Calculated properties

At the DFT (PBE) level, Ba4Te3Se in No. 221 (remark: doubtful: it includes the strain energy of another functional's geometry) shows a mixing energy relative to BaSe and BaTe in the Fm-3m structure of 15.31 meV atom⁻¹.